| Crystal | Functional | Remark | Calculated band gap Eg excluding band-tail states [eV] |
|---|---|---|---|
| Te-As-Ge glass (36 at.% As and 12 at.% Ge, balance Te) | r2SCAN+D3 | a learned potential made the glass | 1.033 |